Simulation summary

r2SCAN+rVV10 gives a HfSi (210)/Sr3P2O8 (01-15) stack a shortest distance across of 1.99 Å and an interface dipole of 1.04 eV.